Computed values

Compound & Symmetry & System & Functional & Remark & Result \\
\hline
SnB2O3F2 & P31m & point defect N_O & r2SCAN+rVV10 with HSE06 band edges & further charges may be stable & zero-phonon line (ZPL) for electron capture at q = 0 4.30 eV; E_rel (e⁻ capture at q = 0) 1.09 eV; ⟨ħω⟩ (e⁻ capture, initial q = 0) 85 meV; emission peak energy for radiative electron capture in charge state 0 3.20 eV; full width at half maximum of the emission band at room temperature for electron capture at charge 0 0.75 eV \\
Sn(101)/TaB(001) junction & - & - & r2SCAN+rVV10 & - & ideal work of separation (W_sep) 2.62 J/m²; shortest nearest-neighbour distance across the interface 2.28 angstrom; work function difference (film minus the substrate) 0.762 eV \\
hafnium triselenide (HfSe3) & P21/m & under biaxial strain of -3% in the (001) plane & r2SCAN+D3(BJ) & - & d_max from Hf to its first coordination shell 2.803 angstrom; strain component in the direction normal to (001) 1.425 % \\
CsAl(NH2)4 & P4/n & - & r2SCAN+rVV10 & - & bulk modulus B_0 20 GPa \\
Sr2Pt4BiAs3 & P-4m2 & - & DFT (r2SCAN) & - & per-atom electron population of the occupied Pt(5d) states 9.0; platinum 5d band centre (filled states only, Fermi level at zero) -3.38 eV; per-atom electron population of the occupied Bi(6s) states 1.8; bismuth 6s band centre (filled states only, Fermi level at zero) -11.32 eV; per-atom electron population of the occupied Bi(6p) states 3.3; bismuth 6p band centre (filled states only, Fermi level at zero) -3.87 eV \\
strontium chromate (SrCrO4) & I41/amd & - & DFT (r2SCAN) & - & bulk-to-shear modulus ratio 3.26; compressional wave velocity 5.08 km/s; v_t 2.37 km/s; Debye sound velocity v_D 2.67 km/s; θ_Debye 319 K; minimum lattice thermal conductivity 0.88 W m⁻¹ K⁻¹ \\
Sn2TeS3 & C2/m & point defect S_Sn, lattice site 4i, frac. coords [0.25, 0, 0.5] & hybrid DFT (HSE06) & further charges may be stable & (2+/0) defect level above the top of the valence band 0.29 eV; (2+/0) defect level below the bottom of the conduction band 0.76 eV \\
Ba2LaCu2TaO8 & P4/mmm & - & DFT (r2SCAN) & - & modulus of rigidity (G) 79.3 GPa; elastic modulus 200 GPa; Poisson ratio (ν) 0.26; ρ 7.41 g/cm^3; bulk modulus −V(∂P/∂V) 132 GPa; A^U 0.51 \\
MnRuBe4 & F-43m & - & DFT (r2SCAN) & - & E_f -0.40 eV per atom \\
SrRuIn4 & Pmma & - & DFT (r2SCAN) & - & per-atom electron population of the occupied Ru(4d) states 7.6; ruthenium 4d band centre (filled states only, Fermi level at zero) -1.67 eV; per-atom electron population of the occupied In(5s) states 1.2; indium 5s band centre (filled states only, Fermi level at zero) -5.38 eV; per-atom electron population of the occupied In(5p) states 2.1; indium 5p band centre (filled states only, Fermi level at zero) -2.73 eV \\
KPu2S6 & Immm & - & DFT (r2SCAN) & - & cell volume per atom 24.8 Å³/atom \\
HfSi2N4 & R-3m & - & DFT (r2SCAN) & - & net spin moment 0.00 Bohr magnetons per atom \\
Ba3Al2P4 & Pnma & - & r2SCAN+rVV10 & - & root mean square displacement (RMSD) of P along the crystallographic a axis at 298 K 0.100 angstrom; root mean square displacement (RMSD) of P along the crystallographic b axis at 298 K 0.097 angstrom; u_rms of P along c at 298 K 0.096 angstrom \\
indium niobate (InNbO4) & Cmmm & - & DFT (r2SCAN) & - & energy above the hull (EAH) 55 meV atom⁻¹; energy of cohesion 5.82 eV per atom; ρ 6.09 g/cm^3 \\
RuSi0.25Ge0.75 & P213 & randomly mixed alloy & DFT (r2SCAN) & - & mixing enthalpy ΔH_mix 8.7 meV atom⁻¹; regular solution parameter Ω 0.093 eV per shared site; ρ 9.66 g/cm^3; volume expansion relative to Vegard's rule 0.1 % \\
LaNiGe & I41md & - & DFT (r2SCAN) & - & plasma energy ħω_p 2.75 eV; rms electron group velocity at E_F 2.86 ×10⁵ m/s; λ × ρ_0 21.3 ×10⁻¹⁶ Ω m²; ħω_p,min 2.31 eV; maximum plasma frequency 2.95 eV; ρλ product along the best axis 18.2 ×10⁻¹⁶ Ω m² \\
Ag2CdSiS4 & Pmn21 & point defect v_Ag, under the most favorable growth conditions for the defect & r2SCAN with HSE06 band edges & further charges may be stable & formation energy (charge +1, Fermi level at VBM) 1.11 eV; formation energy (charge -1, Fermi level at VBM) 1.09 eV \\
Cs2U2O7 & C2/m & - & DFT (r2SCAN) & - & bulk modulus B_0 54 GPa \\
MgRh3In2 & P-3m1 & - & DFT (r2SCAN) & - & 450 nm reflectance 51 %; 550 nm reflectance 54 %; 633 nm reflectance 54 %; 650 nm reflectance 54 % \\
Y9In3N2 & P-3m1 & - & DFT (r2SCAN) & - & electronic DOS at the Fermi energy 0.63 per eV per atom \\
Sc3CuIn3Si2 & P-62m & - & DFT (r2SCAN) & - & resistivity–mean free path product along the worst axis 26.0 ×10⁻¹⁶ Ω m² \\
Cd2MgS2Te & P3m1 & - & PET-OMAD-S (machine-learned potential) & - & cell volume per atom 27.0 Å³/atom \\
Mg2Ir6B & Fm-3m & - & DFT (PBEsol) & - & net spin moment 0.00 Bohr magnetons per atom \\
Ba2Eu2BiAsO & I4mm & - & r2SCAN+rVV10 & - & abs(m_spin) on Eu (SOC) 6.62 Bohr magnetons; total spin moment M_spin with spin–orbit coupling (SOC) 13.93 μB per formula unit \\